Calculations on AlInGa2Sb4 (Cm) with PBE+D3(BJ) yield a unit-cell volume of 982.7 Å³, a number of atoms in the cell of 32 and a volume per atom of 30.71 Å³. With r2SCAN+U, we obtain for Ti3VO8 (C222) a unit-cell volume (Z = 2) of 275.0 Å³. With r²SCAN, we obtain for MnZn15 (P-6m2) a unit-cell volume of 224.8 Å³ and a number of atoms in the cell of 16. Calculations on RuPdGe2 (P4/mmm) with r²SCAN yield a unit-cell volume (4 atoms) of 58.29 Å³ and a volume per atom of 14.57 Å³. With rigid-ion Morse (force field), we obtain for Mg2Zn3O5 (Imm2) a unit-cell volume of 236.8 Å³ and a number of atoms in the cell of 20. With r²SCAN, we obtain for Sc4PdAu2Ga (R-3m) a unit-cell volume (hexagonal axes, 24 atoms) of 453.3 Å³. With r2SCAN+rVV10, we obtain for NaBa2O (Cmme) a unit-cell volume of 710.2 Å³, a number of formula units Z of 4 and a volume per atom of 44.39 Å³. Calculations on SnGe3 (P-4m2) with r²SCAN yield a unit-cell volume of 103.1 Å³ and a number of atoms in the cell of 4. Calculations on BaFeCoP2O8 (R3) with GGA-PBEsol yield a unit-cell volume (hexagonal axes, 39 atoms) of 465.3 Å³. With r²SCAN, we obtain for Mg2TaIr2 (I4/mmm) a unit-cell volume of 168.2 Å³, a number of formula units Z of 2 and a volume per atom of 16.82 Å³. Calculations on MnCo2Ga3 (P4/mmm) with r2SCAN+rVV10 yield a unit-cell volume of 73.11 Å³, a number of atoms in the cell of 6 and a volume per atom of 12.18 Å³. Calculations on PdSbF6 (Fm-3m) with r2SCAN+SOC yield a unit-cell volume (32 atoms) of 603.7 Å³ and a volume per atom of 18.87 Å³. Calculations on Li2SeO4 (Cmcm) with r²SCAN yield a unit-cell volume (Z = 4) of 302.7 Å³. With r2SCAN+U, we obtain for Mn2ScNbO6 (R3) a unit-cell volume (hexagonal axes, Z = 3) of 348.3 Å³. With PET-OMAD-S (machine-learned potential), we obtain for CaGa2Se4 (I422) a unit-cell volume (14 atoms) of 339.3 Å³. With r²SCAN, we obtain for K2PdCd2Cl8 (C2/m) a unit-cell volume (26 atoms) of 668.6 Å³. Calculations on La2Ru2Al2C (C2/m) with PET-OMat-S (machine-learned potential) yield a unit-cell volume (Z = 2) of 284.0 Å³ and a volume per atom of 20.29 Å³. Calculations on YIrSe2S (Pnma) with HSE06+D3 yield a unit-cell volume (Z = 4) of 378.6 Å³. Calculations on LuTaO4 (I-4m2) with DFT-LDA yield a unit-cell volume of 165.1 Å³ and a number of formula units Z of 2. With r2SCAN+rVV10, we obtain for RbBa2BiO (P4/mmm) a unit-cell volume of 160.6 Å³ and a number of atoms in the cell of 5. Calculations on Ti2CoPd2Si4 (P-3m1) with r²SCAN yield a unit-cell volume of 138.7 Å³ and a number of atoms in the cell of 9. With r²SCAN, we obtain for beta′-TiCu4 a unit-cell volume of 123.2 Å³, a number of atoms in the cell of 10 and a volume per atom of 12.32 Å³. With PET-MAD-S 1.6 (machine-learned potential), we obtain for YSc5Rh3Pd3 (Imm2) a unit-cell volume (Z = 2) of 426.5 Å³. Calculations on VPd2Pt9 (P4/mmm) with r²SCAN yield a unit-cell volume of 180.1 Å³ and a number of atoms in the cell of 12. With GGA-PBEsol, we obtain for SrCaTi2O6 (I-42m) a unit-cell volume of 228.3 Å³, a number of formula units Z of 2 and a volume per atom of 11.42 Å³. With r2SCAN+rVV10, we obtain for HfP2Se7 (C2/c) a unit-cell volume (Z = 4) of 1127 Å³ and a volume per atom of 28.17 Å³. Calculations on RuIrNi2Si8 (P4/mmm) with GGA-PBE yield a unit-cell volume (12 atoms) of 172.5 Å³ and a volume per atom of 14.38 Å³. Calculations on Sr2CdSn (Fm-3m) with r²SCAN yield a unit-cell volume of 525.8 Å³ and a number of atoms in the cell of 16. With PET-MAD-S 1.6 (machine-learned potential), we obtain for In5As2Sb3 (R3m) a unit-cell volume (hexagonal axes) of 967.5 Å³, a number of formula units Z of 3 and a volume per atom of 32.25 Å³. Calculations on Sr4PtAu (P-1) with HSE yield a unit-cell volume of 249.7 Å³, a number of formula units Z of 1 and a volume per atom of 41.62 Å³. Calculations on VOBr2 (Immm) with r2SCAN+rVV10 yield a unit-cell volume of 165.8 Å³ and a number of atoms in the cell of 8. Calculations on In5NSb4 (Cmmm) with PET-OMAD-S (machine-learned potential) yield a unit-cell volume (20 atoms) of 491.9 Å³ and a volume per atom of 24.60 Å³.